According to DFT (r2SCAN), Mg2ScNb3N6 (space group C2/m) has a density of states at the Fermi energy of 0.36 per eV per atom. According to r²SCAN+rVV10 with HSE06 band edges, a ZnGeP2(100)/InGa3N4(010) [wurtzite (11-20)] heterostructure has a barrier height for holes going from ZnGeP2 to InGa3N4 of 0.52 eV and a barrier height for electrons going from InGa3N4 to ZnGeP2 of 0.20 eV. According to hybrid DFT (HSE06), Sc2CaTe3 (space group P-3m1, #164) (same cell size and shape as CaY2Te3) has a density of states N(E) averaged over approximately EF ± 0.2 eV of 0.365 states/eV per atom. According to r²SCAN+U+rVV10, SrCuZn(PO4)2 (space group P-1) has a bulk modulus of 100 GPa. According to DFT (r2SCAN), KLi2SnF8 (space group P-1) has a μ0M of 0.070 T. At the r²SCAN+rVV10 level, Sn3Sb2Se6 (space group P-3, #147) shows a Sb–Se nearest-neighbor distance of 2.63 angstrom and a Sn–Se nearest-neighbor distance of 2.94 angstrom. According to DFT (LDA), SnZrLi8O8 (space group Amm2, #38) has an electron effective mass of 0.68 mₑ. At the r²SCAN shifted to the HSE06 gap level, Ac2Be2SiO7 (space group P-421m) shows a refractive index at 589 nm (E ⊥ c) of 1.84 and a refractive index for 589 nm light polarised parallel to the c-axis of 1.82.